Computed values

formula; space group; system; theory; remark; result
orthorhombic intermetallic ScNbNi2Sn2; Pmn2_1; -; r2SCAN shifted to the HSE06 gap; -; "refractive index at long wavelengths 4.59; electronic permittivity 21.1; refractive index at 589 nm 5.31; birefringence at long wavelengths 0.034; birefringence at 589 nm 1.142; onset of direct absorption at 1 per μm 1.07 eV"
orthorhombic intermetallic Fe3CoRh2; Cmmm; -; r2SCAN+SOC; -; "orbital moments (spins along c, Co) 0.058 μB; orbital moments (spins along a, Co) 0.058 μB"
orthorhombic ordered Cd0.6Hg0.4S0.8Te0.2; Imm2; (100) in-plane biaxial strain of +3%; DFT (PBEsol); "doubtful: it relaxed to a cell whose proportions differ from the given one's by over 8%; without LO-TO splitting"; highest zone-center phonon 260 cm-1
Ni9Rh4In3; P-43m; double counting: fixed, bands: r2scan, kelvin: 600; r2SCAN+DMFT at 600 K with a fixed double counting, paramagnetic; -; "paramagnet's gap by DMFT 0.0 eV; paramagnet's largest lasting local moment along one axis by DMFT 0.32 μB; largest instantaneous local moment along one axis by DMFT 1.16 μB"
TiTaVO6; P42nm; -; r2SCAN+U; -; magnetic moment 0.00 μB/atom
CdZn2Se3; Cc; -; r2SCAN+rVV10 and r2SCAN; -; "largest shear thickness coupling k2 0.6 %; largest clamped film e31f 0.14 C/m²; largest harvesting figure 0.2 GPa"
monoclinic KCu4AsS4; P2_1; barium at the potassium position (BaK); r2SCAN with HSE06 band edges; further charges may be stable; emission width at 300 K (hole capture at charge -1) 0.30 eV
alpha-quartz SiO2; P3221; -; a photodiode's simulation (drift-diffusion, with HSE06's gap and AMSET on r2SCAN's bands); for evenly absorbed light, since the calculation absorbs none; saturation current density 149.7 A/cm²
NbRh4Al; F-43m; on the lattice of NbCo4Al; PET-OMat-S (machine-learned potential); -; "shear modulus (Hill average) 184.4 GPa; Young's modulus (Hill average) 502.4 GPa; elastic constant C11 802.0 GPa; elastic constant C12 510.2 GPa; elastic constant C44 215.6 GPa; Poisson's ratio (Hill average) 0.362"
hexagonal-diamond Ge; P63/mmc; +2.4% biaxial strain in the (11-20) plane; r2SCAN meta-GGA; -; lowest optical phonon at the zone centre (negative if imaginary) 61.48 cm⁻¹
BaCa2Pd2; C2/m; -; r2SCAN meta-GGA; -; "width of hyperbolic range 0.00 eV; mean interband ε2 from 800 to 2500 nm 26"
monoclinic Sr2NpPuN4 (strontium neptunium plutonium nitride); P2/m; -; r2SCAN meta-GGA; -; "electrons per atom (filled shells, Np 6d) 1.7; band centre from the Fermi level (filled shells, Np 6d) -3.14 eV; electrons per atom (filled shells, Np 5f) 3.8; band centre from the Fermi level (filled shells, Np 5f) -1.15 eV; electrons per atom (filled shells, Pu 6d) 1.7; band centre from the Fermi level (filled shells, Pu 6d) -3.05 eV"
Gd2NCl3; Pbcn; (110) surface, ending in half a plane of Cl over Cl, pattern: 2 of 2 that end so, from the bulk band edges; HSE06 hybrid DFT; -; surface ionization energy 7.07 eV
CuPtO2; Pmmm; double counting: fixed, bands: r2scan, kelvin: 600; r2SCAN+DMFT at 600 K with a fixed double counting; with mostly assumed scattering; paramagnet's electronic thermal conductivity at 600 K by DMFT 35.1 W/(m K)
HfZrO4(001) [P2_1] [ferroelectric hafnia (100)] grown on MnS(100) [Fm-3m]; -; -; r2SCAN+rVV10 with HSE06 band edges; -; "valence offset (film less substrate) -2.97 eV; conduction offset (film less substrate) -0.0697 eV"
perovskite-type LaRh3B; -; -; r2SCAN meta-GGA; -; "interband ε2 (3 eV) 14; interband ε2 (5 eV) 13"
tetragonal Sr2Ca2SbAsO; I4mm; -; r2SCAN and r2SCAN+rVV10; -; "electronic permittivity 7.08; ionic permittivity 10.2; refractive index 2.66; birefringence 0.106; reflectance below the gap 0.206; electronic polarisability 29.0 Å³ per formula unit"
monoclinic GdMoO4F; P2_1/c; temperature: 300 K; r2SCAN meta-GGA; -; "lattice thermal conductivity 2.1 W/(m K); isotopically pure lattice thermal conductivity 2.1 W/(m K); lattice thermal conductivity in 100 nm grains 1.7 W/(m K); lattice thermal diffusivity 0.94 mm²/s; isochoric heat capacity 2.22 MJ/(m³ K); heat capacity weighted anharmonic linewidth percent of frequency 3.4"
Fe4GaS8; F-43m; -; r2SCAN meta-GGA; -; volume 16.9 Å³/atom
CuAu-ordered Ga2AsP; P-4m2; -; r2SCAN meta-GGA; -; "shear modulus 52.6 GPa; Young's modulus 130 GPa; Poisson ratio 0.23; density 4.75 g/cm³; hydrostatic bulk modulus 79.9 GPa; universal anisotropy index 0.42"
monoclinic ScNb2O6 (scandium niobium oxide); P2_1/c; -; r2SCAN meta-GGA; -; formation energy -3.12 eV/atom
monoclinic Cs2Pu3Se6 (cesium plutonium selenide); C2/m; -; r2SCAN+rVV10; -; "mean Bader basin volume (Cs) 39.1 Å³; mean Bader basin volume (Pu) 21.1 Å³; mean Bader basin volume (Se) 38.2 Å³"
hexagonal ordered AgIn0.5Ga0.5O2; P-6m2; -; r2SCAN meta-GGA; -; "lowest optical phonon at the zone centre (negative if imaginary) 15.94 cm⁻¹; mean lattice thermal conductivity at 300 K 11.56 W/(m K); lattice thermal conductivity across the c axis at 300 K 10.67 W/(m K); mean lattice thermal conductivity at 300 K with a single isotope of each element 11.63 W/(m K)"
Cu2Zn0.917Mg0.083SiSe4; Pmn2_1; randomly substituted solid solution; HSE06 hybrid DFT; -; "calculated band gap with spin-orbit coupling 1.68 eV; calculated gap bowing 0.17 eV"